At the r²SCAN level, ZrOsSi [Pnma] shows a cell volume V of 194.3 Å³ and a number of atoms in the cell of 12.
At the PET-OMat-S (machine-learned potential) level, gadolinium trihydride [P6$_{3}$/mmc, No. 194] shows a unit cell volume (Z = 2) of 80.81 Å³.
At the rVV10 level, tungsten thiotetrachloride [P$\bar{1}$, No. 2] shows a conventional cell volume of 307.4 Å³ and a number of formula units Z of 2.
At the WC level, PbBaH$_{6}$ [R$\bar{3}$m, No. 166] shows a conventional cell volume (hexagonal axes) of 313.7 Å³ and a number of formula units Z of 3.
According to r2SCAN+U, MnRbCsF$_{5}$ [Pmmm, No. 47] has a volume of the unit cell of 161.9 Å³ and a number of formula units Z of 1.
At the GFN1-xTB (tight binding) level, rock salt titanium carbide [Fm$\bar{3}$m, No. 225] shows a cell volume V (8 atoms) of 78.38 Å³ and a volume per atom of 9.797 Å³.
According to PBE, wurtzite indium arsenide [P6$_{3}$mc, No. 186] has a cell volume (4 atoms) of 117.6 Å³ and a volume per atom of 29.41 Å³.
According to r²SCAN, In$_{5}$TaTi$_{6}$ [Cmmm, No. 65] has a cell volume (Z = 2) of 449.0 Å³.